Calculated properties

Task: estimate the r2SCAN with HSE06 band edges result for a NiTa/a-SiO₂ gate stack (remark: a learned potential made the glass; doubtful).
Answer: p-SBH 5.17 eV

Q: What does r2SCAN with HSE06 band edges give for a crystalline NbRe/a-ZrO₂ gate stack (remark: a learned potential made the glass; doubtful)?
A: The p-SBH is 3.923 eV.